Calculated properties

Cs6InAs3 in P21/m, T = 300 K / r2SCAN+rVV10 / lattice thermal conductivity within one 100 nm grain (a): 0.31 W/(m K) / lattice thermal conductivity within one 100 nm grain (b): 0.37 W/(m K) / lattice thermal conductivity within one 100 nm grain (c): 0.31 W/(m K)
YbClF in P4/nmm, at 300 K / r2SCAN / lattice thermal conductivity within one 100 nm grain (a): 2.7 W/(m K) / lattice thermal conductivity within one 100 nm grain (b): 2.7 W/(m K) / lattice thermal conductivity within one 100 nm grain (c): 1.1 W/(m K)
perrierite-type Sr4Ti5Si4O22 in C2/m, T = 300 K / r2SCAN / lattice thermal conductivity within one 100 nm grain (a): 2.4 W/(m K) / lattice thermal conductivity within one 100 nm grain (b): 4.6 W/(m K) / lattice thermal conductivity within one 100 nm grain (c): 2.5 W/(m K)
Lu2Si2O7 in P21/c, at 300 K / r2SCAN / lattice thermal conductivity within one 100 nm grain (a): 4.1 W/(m K) / lattice thermal conductivity within one 100 nm grain (b): 3.6 W/(m K) / lattice thermal conductivity within one 100 nm grain (c): 4.1 W/(m K)
Sr4NiO6 in R-3c, at 600 K / r2SCAN+U / lattice thermal conductivity within one 100 nm grain (a): 1.9 W/(m K) / lattice thermal conductivity within one 100 nm grain (b): 1.9 W/(m K) / lattice thermal conductivity within one 100 nm grain (c): 2.2 W/(m K)
ZnMnCrS4 in Imma, T = 600 K / r2SCAN (remark: metallic, and in good metals electrons carry most of the heat; the lattice part leaves out scattering by electrons, so may be too high) / lattice thermal conductivity within one 100 nm grain (a): 2.7 W/(m K) / lattice thermal conductivity within one 100 nm grain (b): 3.3 W/(m K) / lattice thermal conductivity within one 100 nm grain (c): 2.9 W/(m K)
SrAl2Te2Se2 in Cccm, T = 600 K / r2SCAN+rVV10 / lattice thermal conductivity within one 100 nm grain (a): 0.86 W/(m K) / lattice thermal conductivity within one 100 nm grain (b): 0.41 W/(m K) / lattice thermal conductivity within one 100 nm grain (c): 0.39 W/(m K)
Ba3Sc2TeO9 in P63mc, T = 600 K / r2SCAN / lattice thermal conductivity within one 100 nm grain (a): 1.5 W/(m K) / lattice thermal conductivity within one 100 nm grain (b): 1.5 W/(m K) / lattice thermal conductivity within one 100 nm grain (c): 1.1 W/(m K)
InSnTe in R-3m, at 300 K / r2SCAN+rVV10 / lattice thermal conductivity within one 100 nm grain (a): 3.2 W/(m K) / lattice thermal conductivity within one 100 nm grain (b): 3.2 W/(m K) / lattice thermal conductivity within one 100 nm grain (c): 0.53 W/(m K)
PbNiF6 in R-3, T = 300 K / r2SCAN+U / lattice thermal conductivity within one 100 nm grain (a): 3.4 W/(m K) / lattice thermal conductivity within one 100 nm grain (b): 3.4 W/(m K) / lattice thermal conductivity within one 100 nm grain (c): 4.7 W/(m K)
harmunite (CaFe2O4), T = 300 K / r2SCAN+U / lattice thermal conductivity within one 100 nm grain (a): 4.1 W/(m K) / lattice thermal conductivity within one 100 nm grain (b): 8.4 W/(m K) / lattice thermal conductivity within one 100 nm grain (c): 4.0 W/(m K)
SrAc2H4S2 in I4/mmm, T = 600 K / r2SCAN / lattice thermal conductivity within one 100 nm grain (a): 3.1 W/(m K) / lattice thermal conductivity within one 100 nm grain (b): 3.1 W/(m K) / lattice thermal conductivity within one 100 nm grain (c): 1.4 W/(m K)